First-principles data

YInSe2 (R-3m) by DFT-PBEsol => volume of the unit cell (hexagonal axes) 325.9 Å³, number of formula units Z 3
K2OsZnC6N6 (Fm-3m) by DFT-PBEsol => volume of the unit cell 1173 Å³, number of atoms in the cell 64, volume per atom 18.33 Å³